| Formula | Symmetry | Case | Method | Remark | Result |
|---|---|---|---|---|---|
| LaSbSrTe | R3m, No. 160 | Te vacancy defect, in the growth environment that most promotes this defect | r2SCAN+rVV10 with HSE06 band edges | further charges may be stable | formation energy in the +2 charge state with the Fermi level at the valence band maximum -0.51 eV; formation energy in the +1 charge state with the Fermi level at the valence band maximum -0.07 eV |
| AlPSeZn | R3m, No. 160 | Al on the Zn site, in the growth environment that most promotes this defect | r2SCAN with HSE06 band edges | further charges may be stable | formation energy in the +1 charge state with the Fermi level at the valence band maximum -1.47 eV; formation energy in the -1 charge state with the Fermi level at the valence band maximum 4.21 eV |
| moskvinite-(Y) (KNa2O15Si6Y) | - | Al dopant on a Si site, Wyckoff position 16j (0.17, 0.15, 0.47), chemical potential limit giving the lowest defect formation energy | r2SCAN with HSE06 band edges | - | formation energy in the 0 charge state with the Fermi level at the valence band maximum 2.36 eV; formation energy in the -1 charge state with the Fermi level at the valence band maximum 3.91 eV |
| B6O18RhSr6Y | R-3, No. 148 | Li dopant on a Sr site, in the growth environment that most promotes this defect | r2SCAN with HSE06 band edges | further charges may be stable | formation energy in the 0 charge state with the Fermi level at the valence band maximum 1.52 eV; formation energy in the -1 charge state with the Fermi level at the valence band maximum 2.94 eV |
| Ca2O4Sn | Imma, No. 74 | Pm dopant on a Ca site, Wyck. 4e, frac. coords 0 0.25 0.61, defect's lowest-energy growth limit | r2SCAN with HSE06 band edges | - | formation energy in the +1 charge state with the Fermi level at the valence band maximum -2.46 eV; formation energy in the 0 charge state with the Fermi level at the valence band maximum 1.21 eV; formation energy in the -1 charge state with the Fermi level at the valence band maximum 5.15 eV |
| Cu2Te3Ti | C2/m, No. 12 | Ti vacancy defect, in the growth environment that most promotes this defect | r2SCAN with HSE06 band edges | - | formation energy in the 0 charge state with the Fermi level at the valence band maximum 1.22 eV; formation energy in the -1 charge state with the Fermi level at the valence band maximum 1.23 eV; formation energy in the -2 charge state with the Fermi level at the valence band maximum 1.28 eV; formation energy in the -3 charge state with the Fermi level at the valence band maximum 1.87 eV; formation energy in the -4 charge state with the Fermi level at the valence band maximum 2.91 eV |
| AsBaFZn | P4/nmm, No. 129 | F on the As site, in the growth environment that most promotes this defect | r2SCAN with HSE06 band edges | further charges may be stable | formation energy in the +2 charge state with the Fermi level at the valence band maximum 1.22 eV; formation energy in the +1 charge state with the Fermi level at the valence band maximum 1.86 eV; formation energy in the 0 charge state with the Fermi level at the valence band maximum 2.21 eV |
| AlBiNi2Ti2 | I-42d, No. 122 | Sb dopant on a Bi site, in the growth environment that most promotes this defect | r2SCAN with HSE06 band edges | Its formation energy is below zero at every Fermi level, so either the crystal takes up this defect in bulk, or a competing phase that would limit it isn't listed | formation energy in the 0 charge state with the Fermi level at the valence band maximum -0.24 eV |
| Ag2In2S5Zn | Cm, No. 8 | Yb dopant on an Ag site, at (0, 0, 0) on Wyckoff site 2a, growth optimized to form this defect | r2SCAN with HSE06 band edges | further charges may be stable | formation energy in the +2 charge state with the Fermi level at the valence band maximum -0.17 eV; formation energy in the +1 charge state with the Fermi level at the valence band maximum 0.14 eV |
| N2Sr2Zn | I4/mmm, No. 139 | Sr vacancy defect, in the growth environment that most promotes this defect | r2SCAN with HSE06 band edges | - | formation energy in the +2 charge state with the Fermi level at the valence band maximum 3.20 eV; formation energy in the -2 charge state with the Fermi level at the valence band maximum 5.78 eV |
| Al2Ca5Sb6 | Pbam, No. 55 | Al vacancy defect, in the growth environment that most promotes this defect | r2SCAN+rVV10 with HSE06 band edges | - | formation energy in the +1 charge state with the Fermi level at the valence band maximum 0.51 eV; formation energy in the 0 charge state with the Fermi level at the valence band maximum 1.07 eV; formation energy in the -1 charge state with the Fermi level at the valence band maximum 1.69 eV |
| GaInO4Zn | R3m, No. 160 | In on the Ga site, in the growth environment that most promotes this defect | r2SCAN with HSE06 band edges | - | formation energy in the 0 charge state with the Fermi level at the valence band maximum 0.41 eV |